At the DFT (r2SCAN) level, NaPd3Sn2 [P6mm] shows a lightness in the CIE L*a*b* color space of 78, an a* value of 1, a b* value of 3 and a chroma in the CIE L*a*b* colour space of 3.
According to DFT (r2SCAN), intermetallic NiRu4Ga5 [P4/mmm, no. 123] has a lightness in the CIE L*a*b* color space of 69, an a* value of -4, a b* value of -5 and a chroma in the CIE L*a*b* colour space of 6.
At the DFT (r2SCAN) level, intermetallic Sr4PdAg2 [C2/m, no. 12] shows a lightness in the CIE L*a*b* color space of 81, an a* value of 0.00, a b* value of 6 and a chroma in the CIE L*a*b* colour space of 6.
According to DFT (r2SCAN), ordered Zr4.5Ti0.5In [P4/mmm, no. 123] has a lightness in the CIE L*a*b* color space of 81, an a* value of 1, a b* value of 3 and a chroma in the CIE L*a*b* colour space of 4.
At the DFT (r2SCAN) level, intermetallic Y3NiRu [Pmmn, no. 59] shows a lightness in the CIE L*a*b* color space of 80, an a* value of -1, a b* value of 2 and a chroma in the CIE L*a*b* colour space of 2.
According to DFT (r2SCAN), intermetallic CaCoIr [Imma, no. 74] has a lightness in the CIE L*a*b* color space of 81, an a* value of -1, a b* value of 2 and a chroma in the CIE L*a*b* colour space of 2.
At the r²SCAN+rVV10 level, CaIn4SnSe8 [R3m] shows a lightness in the CIE L*a*b* color space of 59, an a* value of 0.00, a b* value of -6 and a chroma in the CIE L*a*b* colour space of 6.
According to DFT (r2SCAN), intermetallic ZrTaNb2 [P4/mmm, no. 123] has a lightness in the CIE L*a*b* color space of 77, an a* value of 8, a b* value of 3 and a chroma in the CIE L*a*b* colour space of 9.
At the DFT (r2SCAN) level, FePtAl2 [P4/mmm] shows a lightness in the CIE L*a*b* color space of 75, an a* value of -5, a b* value of 5 and a chroma in the CIE L*a*b* colour space of 7.
At the DFT (r2SCAN) level, nickel aluminum germanide (Ni5Al3Ge2) [Cmcm, no. 63] shows a lightness in the CIE L*a*b* color space of 73, an a* value of 1, a b* value of 3 and a chroma in the CIE L*a*b* colour space of 3.
At the DFT (r2SCAN) level, Ni4GeSb [Cmcm] shows a lightness in the CIE L*a*b* color space of 79, an a* value of 4, a b* value of 8 and a chroma in the CIE L*a*b* colour space of 9.
According to DFT (r2SCAN), tungsten aluminum germanide (WAlGe) [I4mm, no. 107] has a lightness in the CIE L*a*b* color space of 69, an a* value of 1, a b* value of -7 and a chroma in the CIE L*a*b* colour space of 7.
According to DFT (r2SCAN), intermetallic YPt5 [Cmmm, no. 65] has a lightness in the CIE L*a*b* color space of 80, an a* value of 1, a b* value of -1 and a chroma in the CIE L*a*b* colour space of 1.
According to DFT (r2SCAN), lanthanum rhodium iridium silicide (La2Rh3IrSi4) [P-4m2, no. 115] has a lightness in the CIE L*a*b* color space of 72, an a* value of 2, a b* value of 2 and a chroma in the CIE L*a*b* colour space of 3.
At the DFT (r2SCAN) level, intermetallic CaCuZnGa2 [I-4m2, no. 119] shows a lightness in the CIE L*a*b* color space of 80, an a* value of 0.00, a b* value of 10 and a chroma in the CIE L*a*b* colour space of 10.
According to DFT (r2SCAN), Ag3Au3In [P63/m] has a lightness in the CIE L*a*b* color space of 92, an a* value of -4, a b* value of 17 and a chroma in the CIE L*a*b* colour space of 18.
At the DFT (r2SCAN) level, intermetallic ScTi2Al5 [I4/mmm, no. 139] shows a lightness in the CIE L*a*b* color space of 80, an a* value of -1, a b* value of 2 and a chroma in the CIE L*a*b* colour space of 2.
At the DFT (r2SCAN) level, La6Ag5 [Immm] shows a lightness in the CIE L*a*b* color space of 78, an a* value of 1, a b* value of 5 and a chroma in the CIE L*a*b* colour space of 5.
At the DFT (r2SCAN) level, intermetallic Pt2AuZn5 [I4/mmm, no. 139] shows a lightness in the CIE L*a*b* color space of 89, an a* value of -4, a b* value of 22 and a chroma in the CIE L*a*b* colour space of 23.
At the r²SCAN+rVV10 level, BiGe5Te4 [I4/mmm, no. 139] shows a lightness in the CIE L*a*b* color space of 93, an a* value of 1, a b* value of -1 and a chroma in the CIE L*a*b* colour space of 1.
At the DFT (r2SCAN) level, intermetallic BaMg4Ag2Au [R-3m, no. 166] shows a lightness in the CIE L*a*b* color space of 87, an a* value of 1, a b* value of 0.00 and a chroma in the CIE L*a*b* colour space of 1.
At the DFT (r2SCAN) level, intermetallic SrLaIn2 [P2_1/m, no. 11] shows a lightness in the CIE L*a*b* color space of 76, an a* value of -2, a b* value of 7 and a chroma in the CIE L*a*b* colour space of 7.
According to DFT (r2SCAN), intermetallic Zr2Pd9Au [P4/mmm, no. 123] has a lightness in the CIE L*a*b* color space of 84, an a* value of -5, a b* value of 3 and a chroma in the CIE L*a*b* colour space of 6.
At the DFT (r2SCAN) level, intermetallic Y2Cu3ZnAl4 [P-4m2, no. 115] shows a lightness in the CIE L*a*b* color space of 70, an a* value of 3, a b* value of -7 and a chroma in the CIE L*a*b* colour space of 7.
According to r²SCAN+rVV10, platinum indium telluride (PtInTe4) [C2/m, no. 12] has a lightness in the CIE L*a*b* color space of 81, an a* value of -1, a b* value of 3 and a chroma in the CIE L*a*b* colour space of 3.
According to DFT (r2SCAN), intermetallic BaYTl2 [P4/mmm, no. 123] has a lightness in the CIE L*a*b* color space of 82, an a* value of -1, a b* value of 6 and a chroma in the CIE L*a*b* colour space of 6.
At the DFT (r2SCAN) level, intermetallic SrCa4Rh [Immm, no. 71] shows a lightness in the CIE L*a*b* color space of 79, an a* value of 3, a b* value of 9 and a chroma in the CIE L*a*b* colour space of 10.
According to DFT (r2SCAN), intermetallic MnFeNiAl [F-43m, no. 216] has a lightness in the CIE L*a*b* color space of 78, an a* value of 0.00, a b* value of 1 and a chroma in the CIE L*a*b* colour space of 1.
At the DFT (r2SCAN) level, Nd5Ge3C [P63/mcm] shows a lightness in the CIE L*a*b* color space of 72, an a* value of -1, a b* value of 4 and a chroma in the CIE L*a*b* colour space of 4.
At the DFT (r2SCAN) level, intermetallic La8MgZn2 [C2/m, no. 12] shows a lightness in the CIE L*a*b* color space of 87, an a* value of -1, a b* value of 2 and a chroma in the CIE L*a*b* colour space of 2.
According to DFT (r2SCAN), Sr2NiIr2 [Immm] has a lightness in the CIE L*a*b* color space of 75, an a* value of 2, a b* value of 1 and a chroma in the CIE L*a*b* colour space of 2.
At the DFT (r2SCAN) level, Hf2ZrCo [Pnma] shows a lightness in the CIE L*a*b* color space of 79, an a* value of 0.00, a b* value of 1 and a chroma in the CIE L*a*b* colour space of 1.